TM run on epsilon-Fe, +3% uniaxial strain along [1-100], other dimensions held finished: density of states within about 0.2 eV of the Fermi level = 1.253 states/eV per atom, mean Fermi velocity = 3.453 10⁵ m/s, energy relative to the unstrained cell = 15.77 meV/atom, uniaxial stress, positive in tension = 16.27 GPa
r²SCAN run on Cs2RbIrO4 (I-4m2) finished: mean Bader basin volume (Cs) = 32.5 Å³, mean Bader basin volume (Rb) = 25.8 Å³, mean Bader basin volume (Ir) = 19.5 Å³, mean Bader basin volume (O) = 16.3 Å³
HSEsol run on YAlV2O8 (I-4) finished: calculated smallest direct gap = 3.533 eV
r²SCAN run on Zr4VRu5 (P4/mmm), 99Ru Mössbauer effect finished: mean isomer shift against Ru metal = -0.04 mm/s
r²SCAN run on Na2CaHgF6 (R3) finished: nearest neighbours (Ca–F) = 2.23 Å, nearest neighbours (Na–F) = 2.25 Å, nearest neighbours (Hg–F) = 2.27 Å
r²SCAN run on SrMgAu2 (Pnma) finished: resistivity times mean free path along worst axis = 28.1 ×10⁻¹⁶ Ω m²
r2SCAN+rVV10 with HSE06 band edges run on Ba5SnTe6 (C2/m), native tellurium interstitial (Te(i)), in the growth that favours it most (remark: further charges may be stable) finished: formation energy with Fermi level at valence band top (charge +4) = -0.45 eV, formation energy with Fermi level at valence band top (charge +3) = -0.11 eV, formation energy with Fermi level at valence band top (charge +2) = 0.16 eV, formation energy with Fermi level at valence band top (charge +1) = 0.76 eV, formation energy with Fermi level at valence band top (charge 0) = 1.39 eV, formation energy with Fermi level at valence band top (charge -2) = 5.08 eV
r2SCAN+rVV10 run on KIrHCl6 (P1) finished: Neel temperature = 43 K, mean field temperature = 104 K, Curie Weiss temperature = -104 K, magnon bandwidth = 54 meV, fastest magnon speed = 43 km/s